Computed values

Formula, Space group, Theory, Result
trigonal AsGa₂InSb₂, P3m1, MACE-MPA-0 (machine-learned potential), unit cell volume 179.8 Å³; number of atoms in the cell 6
monoclinic As₉LiNa₂, C2/m, DFT-r2SCAN, unit cell volume (Z = 2) 551.7 Å³
trigonal C₆Si₅Ta, P3m1, PET-MAD-S 1.6 (machine-learned potential), unit cell volume (12 atoms) 131.7 Å³; volume per atom 10.97 Å³
monoclinic IrSc₂Si₃, Cm, DFT-r2SCAN, unit cell volume 194.9 Å³; number of formula units Z 2; volume per atom 16.24 Å³
rhombohedral GeO₄₈Ti₁₆Zn₁₅, R3, DFT-r2SCAN, unit cell volume (hexagonal axes) 2491 Å³; number of atoms in the cell 240; volume per atom 10.38 Å³
rhombohedral strontium hafnate, R3̄, DFT-PBEsol, "unit cell volume (hexagonal axes, Z = 6) 436.9 Å³"
BeCd2S3, P3m1, DFT-PBEsol, unit cell volume (Z = 2) 251.9 Å³
tetragonal NbNi₂Si₂, I4/mmm, HISS, unit cell volume (10 atoms) 124.8 Å³
WMoO6, P4mm, PET-OMat-S (machine-learned potential), unit cell volume (8 atoms) 114.4 Å³
orthorhombic CdHgMgTe₃, Imm2, PET-OMAD-S (machine-learned potential), unit cell volume 408.7 Å³; number of formula units Z 2
triclinic iron pyroborate, P1̄, DFT-r2SCAN, unit cell volume (18 atoms) 179.8 Å³
tetragonal HfInNb, I4mm, HSE03, unit cell volume (Z = 2) 122.7 Å³
rhombohedral BiBr₆Na₂Tl, R3, DFT-r2SCAN, "unit cell volume (hexagonal axes, Z = 3) 1024 Å³"
Y2ZnIn, Fm-3m, DFT-r2SCAN, unit cell volume (Z = 4) 395.7 Å³
tetragonal NV₈, P4₂/mnm, DFT-r2SCAN, unit cell volume 222.8 Å³; number of formula units Z 2; volume per atom 12.38 Å³
cubic GaHf₄Se₈, F4̄3m, DFT-HSE06, unit cell volume 1246 Å³; number of atoms in the cell 52
trigonal MoNbS₃Se, P3m1, PBE+D3(BJ), unit cell volume 111.3 Å³; number of atoms in the cell 6
Mg2PdAu3Zn10, Cm, DFT-PBEsol, unit cell volume (Z = 2) 496.7 Å³
monoclinic CsF₇Sb₂, C2/c, DFT-PBE, unit cell volume (Z = 4) 816.4 Å³; volume per atom 20.41 Å³
tetragonal Cu₂O₂Pb, I4₁/amd, DFT-r2SCAN, unit cell volume (20 atoms) 299.8 Å³
tetragonal AlGaHf₂Pt₁₂, I4/mmm, HISS, unit cell volume 488.0 Å³; number of atoms in the cell 32
cubic BaSiSr, F4̄3m, DFT (LDA), unit cell volume 445.9 Å³; number of formula units Z 4
orthorhombic CTe₃Y₄, Cmmm, r2SCAN+rVV10, unit cell volume (Z = 2) 415.2 Å³; volume per atom 25.95 Å³
tetragonal SSbTa₈, P4mm, DFT-r2SCAN, unit cell volume 183.5 Å³; number of atoms in the cell 10
Li8Pb, I4/mmm, vdW-DF-C09, unit cell volume 353.2 Å³; number of atoms in the cell 18
trigonal Bi₂MnO₁₄Se₂Te, P3̄1c, r2SCAN+rVV10, unit cell volume 554.8 Å³; number of formula units Z 2
V7SiO20, P-1, r2SCANh, unit cell volume (56 atoms) 775.0 Å³; volume per atom 13.84 Å³
tetragonal CoPrSi, P4/nmm, DFT-PBEsol, unit cell volume (6 atoms) 104.9 Å³; volume per atom 17.48 Å³
cubic FeIn₄, Im3̄m, DFT-PBEsol, unit cell volume 225.2 Å³; number of atoms in the cell 10
Lu2Sn2O7, Fd-3m, DFT-r2SCAN, unit cell volume (88 atoms) 1093 Å³; volume per atom 12.42 Å³
tetragonal AgCo₁₅Sn₄, P4/mmm, DFT-PBEsol, unit cell volume 247.1 Å³; number of atoms in the cell 20
tetragonal CaGa₂Mg₂N₄, P4₂/m, DFT-HSE06, unit cell volume (18 atoms) 223.7 Å³